Formula  Symmetry  Functional  Net moment [μB/atom]
TiFeCo₄Si₂ (titanium iron cobalt silicide)  I4₁/amd  r2SCAN  1.00
TiVCrB₂ (titanium vanadium chromium boride)  P4₂/mnm  r2SCAN  0.00
cubic Rb₃Sb  -  r2SCAN+rVV10  0.00
NaAlH₄ (sodium aluminum hydride)  P2₁/c  HSE06  0.00